DFT results

Crystal  Space group  Case  Functional  Remark  Result
(110)-oriented thortveitite-type manganese(II) pyrophosphate surface  #12  terminated by 2 O, with Mn beneath, from the bulk band edges  HSE06  -  surface ionization energy 7.03 eV
La4AuTeSe2  P2/m  -  r²SCAN+rVV10  -  net magnetic moment 0.04 μB per atom
Ta6V7  R-3m  -  r2SCAN  -  resistivity times mean free path along worst axis 21.0 ×10⁻¹⁶ Ω m²
Ni2Cu2Al3  R3m  (11-20) surface, 4.0 Å film  PBEsol  -  surface energy 1.66 J/m²
AlInO$_{6}$Y$_{2}$  #8  (100) biaxial strain, ε = -2%  r2SCAN  -  computed band gap 3.46 eV
WSb4  C2/c  -  PBEsol  -  volume 26.2 Å³ per atom
AuGe$_{4}$Na$_{3}$  #59  -  r2SCAN  -  mean Bader charge (Na) 0.83 e; mean Bader charge (Au) -0.92 e; mean Bader charge (Ge) -0.39 e
YFe(AsO4)2  I-4m2  -  r²SCAN+U and HSE06  signs depend on the cell's orientation  piezoelectric stress coefficient (e15) 0.88 C/m²; piezoelectric stress coefficient (e31) -0.04 C/m²
Ga$_{4}$O$_{8}$Ti  #12  aluminum replacing titanium ($\mathrm{Al_{Ti}}$)  HSE06  further charges may be stable  transition level above valence band (0/-1) 0.96 eV; transition level below conduction band (0/-1) 3.30 eV
carbon dioxide  #60  (100) biaxial strain, ε = -1.5%  PET-MAD-S 1.6+D3(BJ) (machine-learned potential)  -  lowest optical phonon at the zone centre (negative if imaginary) -26.47 cm⁻¹
MgPb$_{2}$S$_{3}$  #139  -  MACE-MPA-0 (machine-learned potential)  -  shear modulus (Hill average) 12.43 GPa; Young's modulus (Hill average) 33.12 GPa; elastic constant C11 75.52 GPa; elastic constant C12 37.13 GPa; elastic constant C13 9.75 GPa; elastic constant C33 48.52 GPa
BaTeSe  Imm2  -  HSE06 + SOC  -  undoped Seebeck coefficient (300 K) 5 μV/K; undoped Seebeck coefficient (600 K) -8 μV/K; undoped Seebeck coefficient (900 K) -13 μV/K
Br$_{6}$H$_{8}$N$_{2}$Pd  #225  -  r²SCAN+rVV10  -  mean electron effective mass 0.42 electron masses
Na2BaSrSb2  P-4m2  on the lattice of Na2BaSrAs2  HSE06  -  lowest optical phonon at the zone centre (negative if imaginary) 57.27 cm⁻¹
Sc3Bi2Sb  Immm  -  r²SCAN+rVV10  -  permittivity at 633 nm (ε1) 8.8; permittivity at 633 nm (ε2) 17
GeNb$_{3}$O$_{6}$  #182  (0001) biaxial strain, ε = +0.8%  optPBE-vdW  -  volume 13.7 Å³ per atom
Sr2AlSi  P21/m  -  r2SCAN  -  field gradient Vzz (Al) -0.53 ×10²¹ V/m²; field gradient's asymmetry (Al) 0.70; quadrupole coupling size (Al) 1.88 MHz; highest NQR line (Al) 0.522 MHz; field gradient Vzz (Si) 0.40 ×10²¹ V/m²; field gradient's asymmetry (Si) 0.38
Fe2Al9Si4O24  C2/m  -  r²SCAN+U  -  net magnetic moment 0.00 μB per atom
Al$_{3}$CuLa$_{2}$Zn$_{4}$  #115  -  r2SCAN  -  bulk modulus 79 GPa
EuH$_{2}$I$_{2}$Sr  #99  -  r²SCAN+rVV10  -  electron mass (in the ab plane) 0.53 m_e; electron mass (along c) 0.31 m_e
C$_{24}$H$_{40}$N$_{2}$O$_{12}$  #2  -  r²SCAN + SOC  -  r2SCAN gap with the coupling 2.38 eV
K2NiF4-type Ca2SiO4  I4/mmm  (100) surface, 7.1 Å film  PBEsol  -  computed band gap 2.75 eV
BrLaTl  #164  -  r²SCAN + SOC  -  r2SCAN gap with the coupling 0.42 eV
Fe$_{2}$Ta$_{3}$V  #123  -  r2SCAN  -  field gradient Vzz (V) 2.79 ×10²¹ V/m²; field gradient's asymmetry (V) 0.00; quadrupole coupling size (V) 3.51 MHz; highest NQR line (V) 0.752 MHz; field gradient Vzz (Fe) -2.70 ×10²¹ V/m²; field gradient's asymmetry (Fe) 0.00
Co3Pt  P2/c  (100) surface, slab: large  RPBE  -  adsorption energy of O by RPBE 1.00 eV
Ag$_{2}$F$_{4}$Ni  #55  -  r2SCAN  -  volume 12.8 Å³ per atom
Ba$_{3}$Ga$_{2}$Ge$_{4}$  #12  -  r2SCAN  -  electrons per atom (filled shells, Ge 4s) 1.4; band centre from the Fermi level (filled shells, Ge 4s) -8.64 eV; electrons per atom (filled shells, Ge 4p) 3.2; band centre from the Fermi level (filled shells, Ge 4p) -2.79 eV
Al0.0625Ga0.9375N/In0.1875Al0.8125N on GaN(0001)  -  -  HSE06 + SOC  -  electron barrier from the first layer into the second 0.236 eV; computed first layer's gap 3.346 eV; computed second layer's gap 3.668 eV
ScGa2Al3  P-4m2  -  PBEsol  without LO-TO splitting  highest zone-center phonon frequency 326 cm⁻¹
(041)-oriented CsLaTe$_{3}$Zn surface  #63  -  r2SCAN  -  surface energy 0.27 J/m²
Al$_{4}$LaY  #216  keeping the YScAl$_{4}$ lattice  PBEsol  -  mean distance to the nearest neighbour 2.869 Å; mean distance from the La site to its 16 nearest neighbours 3.217 Å
Co$_{5}$Fe$_{2}$Si  #123  -  r2SCAN  -  formation energy -0.23 eV per atom